First-principles data

When SrHgAl [Pnma, no. 62] is calculated with DFT (r2SCAN), the shear modulus G is 29 GPa and the Young's modulus E is 72 GPa.

When Fe2As [P4/nmm, no. 129] is calculated with DFT (r2SCAN), the plasma frequency ωp is 3.94 eV, the root-mean-square Fermi velocity is 4.40 ×10⁵ m/s, the product of resistivity and mean free path is 14.6 ×10⁻¹⁶ Ω m², the plasma frequency along the direction where it is lowest is 2.56 eV, the Drude plasma energy (maximum over directions) is 4.48 eV and the ρλ product along the best axis is 11.7 ×10⁻¹⁶ Ω m².

We ran r2SCAN+rVV10 on KICl2 [P2_1/c, no. 14] and found that its theoretical energy gap is 2.62 eV.

We ran hybrid DFT (HSE06) on BaCaFeN2 [C2/m, no. 12] and found that its theoretical energy gap is 1.70 eV.

We ran DFT (r2SCAN) on Ag2WS4 [P-42m, no. 111] (remark: signs depend on the cell's orientation) and found that its NLO coefficient d14 is 4.69 pm/V.

We ran BLYP on Ag2IrNiCu2Al2 [P-4m2, no. 115] and found that its density of states within about 0.2 eV of the Fermi energy is 0.360 states/eV per atom.

When YRuIr [Imma, no. 74] is calculated with DFT (r2SCAN), the formation energy from the elements is -0.60 eV/atom.

We ran DFT (r2SCAN) on substitutional Sc on the Hf site (Sc_Hf) in HfNiCuIn [F-43m, no. 216] (sublattice concentration 1/8) (remark: doubtful: the average over energy may be far from the value at the Fermi level itself, and can even change the other way) and found that its density of states within about 0.4 eV of the Fermi energy is 0.438 states/eV per atom.